Calculated properties

Compound	Space group	Theory	Result
Cs11RbO3	Pmn2_1, #31	r2SCAN+rVV10	number of electrons in occupied 5p states per Cs atom 5.9; centre of gravity of the occupied Cs 5p states with respect to the Fermi energy -10.47 eV; number of electrons in occupied 4p states per Rb atom 6.0; centre of gravity of the occupied Rb 4p states with respect to the Fermi energy -13.66 eV; number of electrons in occupied 2p states per O atom 5.4; centre of gravity of the occupied O 2p states with respect to the Fermi energy -1.97 eV
Ca2HfPt4Ge3	P-4m2, #115	r²SCAN	number of electrons in occupied 5d states per Hf atom 3.0; centre of gravity of the occupied Hf 5d states with respect to the Fermi energy -3.10 eV; number of electrons in occupied 5d states per Pt atom 9.0; centre of gravity of the occupied Pt 5d states with respect to the Fermi energy -4.03 eV; number of electrons in occupied 4s states per Ge atom 1.5; centre of gravity of the occupied Ge 4s states with respect to the Fermi energy -9.37 eV